Mn3As2 [C2/m, No. 12]
functional: r2SCAN
magnetic moment: 0.00 μB/atom

Sr3BN3 [P4/mmm, No. 123], interstitial Sr
functional: r²SCAN with HSE06 band edges
remark: further charges may be stable
transition level below conduction band (+2/+1): 0.05 eV
transition level below conduction band (+1/0): 0.01 eV

amorphous O0.6Sr0.2Ti0.2, holes trapped by the film itself, site average
functional: HSE06
remark: this method failed its lab check; a learned potential made the glass
effective correlation energy U (charge +1): -0.65 eV

Ba2CaAl2P4 [C2/m, No. 12], T = 600 K
functional: r²SCAN+rVV10
lattice thermal conductivity (a): 1.6 W/(m K)
lattice thermal conductivity (b): 2.7 W/(m K)
lattice thermal conductivity (c): 1.3 W/(m K)

Cs2SrMgF6 [P4/mmm, No. 123]
functional: r2SCAN
formation energy: -3.54 eV/atom

V4CrSe4 [I4/m]
functional: PET-OMat-S (machine-learned potential)
lowest optical phonon at the zone centre (negative if imaginary): 101.0 cm⁻¹

Co4ZnSi3 (10-11) [R3, No. 146], outermost layer CoSi, subsurface CoSi and Co and, on the other side, outermost layer CoZn, subsurface Si
functional: r2SCAN
mean surface energy: 2.02 J/m²
mean tensile surface stress averaged over directions: 2.1 N/m

NaMnCrF6 [P321, No. 150]
functional: r²SCAN+U
bulk modulus: 59 GPa

Ti6PtSb (100) [Pm-3, No. 200]
functional: r2SCAN
surface energy: 1.90 J/m2

Pa2H2Te3 [Immm, No. 71]
functional: r2SCAN
sizes of spin moments (with spin-orbit coupling, Pa): 0.63 μB
net spin moment (with spin-orbit coupling): 1.80 μB per formula unit

Ta2Ni3Pd4 [C2/m]
functional: r2SCAN
absorption of a small sphere in water (400 to 700 nm): 9.0 μm²/μm³
absorption of a small sphere in water (700 to 1350 nm): 3.9 μm²/μm³

SrEuPd2As2 [Imm2, No. 44]
functional: HSE06
remark: doubtful: it includes the strain energy of another functional's geometry
formation energy: -1.10 eV/atom

Ga2Si2O7 [P21/c]
functional: HSE06
electronic permittivity: 2.94
refractive index: 1.72
birefringence: 0.030
reflectance below the gap: 0.069
electronic polarisability: 11.3 Å³ per formula unit

InGeTe3 [R-3, No. 148]
functional: r²SCAN+rVV10
mean phonon frequency (In): 93 cm-1
mean phonon frequency (Ge): 189 cm-1
mean phonon frequency (Te): 98 cm-1

CaAgBi [P6_3mc, No. 186]
functional: r²SCAN+rVV10
calculated band gap: 0.10 eV

ZrTa3Re4 [Im-3m, No. 229]
functional: r2SCAN
density: 17.29 g/cm³
cohesive energy: 7.90 eV/atom
states at Fermi level: 0.598 per eV per atom

BaSr5S6 [C2/m]
functional: r²SCAN and r²SCAN+rVV10
electronic permittivity: 4.33
ionic permittivity: 6.43
refractive index: 2.08
birefringence: 0.002
reflectance below the gap: 0.123
electronic polarisability: 42.4 Å³ per formula unit

Mg3Ti2Al18 (110) [Fd-3m, No. 227], outermost layer 1.5 Al (out of 5 Al), subsurface half a plane of MgTi, 2 Al, 3.5 Al (out of 5 Al) and Mg2TiAl4
functional: r2SCAN
work function: 4.26 eV

AgIn3P2Se2 [P-4m2], In on Ag's site, in the growth that favours it most
functional: r²SCAN+rVV10 with HSE06 band edges
remark: further charges may be stable
formation energy with Fermi level at valence band top (charge +2): -0.89 eV
formation energy with Fermi level at valence band top (charge +1): 0.01 eV
formation energy with Fermi level at valence band top (charge 0): 0.94 eV

Ti2V3Ru [P6_3/mmc, No. 194]
functional: r2SCAN
plasma frequency: 2.72 eV
rms Fermi velocity: 2.92 ×10⁵ m/s
resistivity times mean free path: 20.9 ×10⁻¹⁶ Ω m²
lowest plasma frequency: 2.03 eV
highest plasma frequency: 3.01 eV
resistivity times mean free path along best axis: 17.6 ×10⁻¹⁶ Ω m²

tetragonal YC2 [I4/mmm], +2% biaxial strain in the (001) plane
functional: PBEsol
remark: without LO-TO splitting
highest zone-center phonon: 1655 cm-1

TaW3S8 [Imm2, No. 44], Cl incorporated on the S sublattice (site 4 of 4), 1 out of 16
functional: r²SCAN+D3(BJ)
lattice constant a: 3.204 Å
lattice constant b: 24.65 Å
lattice constant c: 5.547 Å
mean distance from the doped site to its 3 nearest neighbours: 2.486 Å
change in volume per atom: -0.107 %

CsLiPbF6 [P312]
functional: r2SCAN
electron effective mass: 1.30 m_e

Ca2RhCu2 [Immm, No. 71]
functional: r2SCAN
resistivity times mean free path along worst axis: 25.2 ×10⁻¹⁶ Ω m²